Simulation summary

## NbRhCo4 (space group F-43m), spins up-up-down-down
MS-PBEl results
average DOS within approximately ±0.2 eV of the Fermi level: 1.339 states/eV per atom
highest spin magnetic moment among all atomic sites: 1.100 Bohr magnetons

## Cd$_{6}$Ni (space group R$\bar{3}$, no. 148)
LDA results
average DOS within approximately ±0.2 eV of the Fermi level: 0.330 states/eV per atom

## LaPdZnGe2 (space group I-4m2), -2% biaxial strain in the (110) plane
HSE06 results
average DOS within approximately ±0.2 eV of the Fermi level: 0.191 states/eV per atom
E(ε) − E(0): 8.608 meV per atom
mean in-plane normal stress in the tension-positive convention: -3.547 GPa

## HfCoGa$_{2}$ (space group Cmcm, no. 63)
r2SCAN+rVV10 results
average DOS within approximately ±0.2 eV of the Fermi level: 0.417 states/eV per atom

## PtPdSe$_{4}$ (space group C2/m, no. 12), under biaxial strain of +1.5% in the (100) plane, other dimensions fixed
HSE06+D3(BJ) results
average DOS within approximately ±0.2 eV of the Fermi level: 0.223 states/eV per atom
E(ε) − E(0): 7.033 meV per atom
mean in-plane normal stress in the tension-positive convention: 3.858 GPa

## Hf3ZrC4 (space group I4/mmm)
r2SCAN results
average DOS within approximately ±0.2 eV of the Fermi level: 0.121 states/eV per atom

## NbIr2 (space group C2/m), on the lattice of CrIr2
AM05 results
average DOS within approximately ±0.2 eV of the Fermi level: 0.832 states/eV per atom

## SbInPAs (space group R3m, no. 160), under 4 GPa
rev-vdW-DF2 results
average DOS within approximately ±0.2 eV of the Fermi level: 0.274 states/eV per atom
Fermi velocity averaged over the Fermi surface: 5.412 10⁵ m/s

## ordered Sr$_{2.5}$Ca$_{0.5}$Mg$_{2}$ (space group P4/mmm, no. 123)
PBEsol results
average DOS within approximately ±0.2 eV of the Fermi level: 0.980 states/eV per atom

## infinite-layer CaCuO$_{2}$, -1% uniaxial strain parallel to [100]
rev-vdW-DF2 results
average DOS within approximately ±0.2 eV of the Fermi level: 0.178 states/eV per atom
Fermi velocity averaged over the Fermi surface: 6.680 10⁵ m/s
E(ε) − E(0): 0.900 meV per atom
axial stress under uniaxial loading (tensile positive): -2.428 GPa

## V$_{3}$Cu$_{2}$ (space group I4/mmm, no. 139)
PBEsol results
average DOS within approximately ±0.2 eV of the Fermi level: 0.734 states/eV per atom
Voigt–Reuss–Hill shear modulus: 73.17 GPa
Hill-averaged Young's modulus: 194.6 GPa
elastic tensor component C$_{11}$: 267.5 GPa
elastic tensor component C$_{12}$: 169.7 GPa
elastic tensor component C$_{13}$: 134.8 GPa

## WIrCo2 (space group Cmcm), -1.6% biaxial strain in the (010) plane
r2SCAN results
average DOS within approximately ±0.2 eV of the Fermi level: 0.479 states/eV per atom
near-E$_{F}$ spin polarization: 5.73 %
highest spin magnetic moment among all atomic sites: 0.838 Bohr magnetons